DFT results

formula	space group	method	result
NbSiTe	P4/nmm	r2SCAN+D4	cell volume 127.0 Å³; number of formula units Z 2; volume per atom 21.17 Å³
orthorhombic Mo2SiGe3	Amm2, orthorhombic	PET-OMat-S (machine-learned potential)	conventional cell volume (12 atoms) 178.8 Å³
triclinic KTiCd5	P-1, triclinic	r2SCAN meta-GGA	conventional cell volume (Z = 6) 973.1 Å³
monoclinic V2Mo2C3	C2/m, monoclinic	DFT (PBEsol)	cell volume V (14 atoms) 145.3 Å³; volume per atom 10.38 Å³
orthorhombic HfZr3Si4	Pmma, orthorhombic	DFT-LDA	unit cell volume (16 atoms) 273.1 Å³
monoclinic MgZnTe2O8	P2, monoclinic	DFT (PBE)	volume of the conventional unit cell 138.9 Å³; number of atoms in the cell 12
monoclinic Rb3Sc2InS6	C2/m, monoclinic	r2SCAN+rVV10	unit-cell volume (24 atoms) 585.1 Å³; volume per atom 24.38 Å³
tetragonal PbMo2O6	P4/mmm, tetragonal	r2SCAN meta-GGA	volume of the unit cell 118.3 Å³; number of formula units Z 1
monoclinic V6O13	C2/m, monoclinic	PBE+U	unit cell volume (Z = 2) 449.2 Å³
rock salt InN	Fm-3m, cubic	DFT (PBEsol)	conventional cell volume 100.7 Å³; number of atoms in the cell 8
tetragonal KCaSb	P4/nmm, tetragonal	r2SCAN meta-GGA	cell volume V (6 atoms) 235.5 Å³
hexagonal V4InAlC2	P-6m2, hexagonal	r2SCAN meta-GGA	cell volume (8 atoms) 100.5 Å³; volume per atom 12.56 Å³
FeSi-type RuSi	P213	SevenNet-0 (machine-learned potential)	cell volume V 103.7 Å³; number of atoms in the cell 8
V2ZnC	P63/mmc	r2SCAN meta-GGA	cell volume V 94.32 Å³; number of atoms in the cell 8
Mg4ZrTiO8	P-1	r2SCAN meta-GGA	conventional cell volume 171.2 Å³; number of formula units Z 1
orthorhombic Cd2SnO4	Pbam, orthorhombic	optB86b-vdW	unit cell volume (14 atoms) 179.9 Å³
NH4Cl	P-43m	vdW-DF-cx	unit cell volume 55.26 Å³; number of formula units Z 1; volume per atom 9.210 Å³
hexagonal Y2NF2Br	P-6m2, hexagonal	DFT-LDA	unit cell volume 201.9 Å³; number of atoms in the cell 12
sodium β-alumina (NaAl11O17)	-	HSE06+D3	unit-cell volume 598.6 Å³; number of formula units Z 2
tetragonal BaSrHfTiO6	P4/mmm, tetragonal	DFT (PBEsol)	unit cell volume 262.3 Å³; number of formula units Z 2
BiNbO4	I41/a	r2SCAN+rVV10	cell volume V (Z = 4) 317.3 Å³
Pt3TeS5	Cm	rev-vdW-DF2	cell volume (18 atoms) 353.9 Å³
tetragonal Zr2PdAl2	P4/mbm, tetragonal	r2SCAN meta-GGA	cell volume 184.5 Å³; number of formula units Z 2
IrSiS	P21/c	r2SCAN meta-GGA	unit-cell volume 191.3 Å³; number of atoms in the cell 12
tetragonal LaRh4Sn6	I-42m, tetragonal	r2SCAN meta-GGA	cell volume 474.8 Å³; number of atoms in the cell 22
Hf5TiC2N4	C2/m	r2SCAN meta-GGA	unit cell volume 275.9 Å³; number of formula units Z 2; volume per atom 11.49 Å³
B1 CsH	-	PET-OMAD-S (machine-learned potential)	unit cell volume 244.5 Å³; number of formula units Z 4; volume per atom 30.56 Å³
rhombohedral CoI3	R-3, rhombohedral	r2SCAN+rVV10	unit cell volume (hexagonal axes) 743.9 Å³; number of formula units Z 6; volume per atom 31.00 Å³
A15 Cr3Ir	-	PBE0	cell volume 114.8 Å³; number of atoms in the cell 8
cubic CaAg2In	Fm-3m, cubic	DFT-LDA	cell volume (Z = 4) 318.2 Å³; volume per atom 19.89 Å³
tetragonal K3NaSn3Se8	P4/nbm, tetragonal	r2SCAN+rVV10	unit cell volume (Z = 2) 899.7 Å³; volume per atom 29.99 Å³
rhombohedral ZnTe	R3m, rhombohedral	PET-OMat-S+D3(BJ) (machine-learned potential)	cell volume (hexagonal axes, Z = 15) 846.6 Å³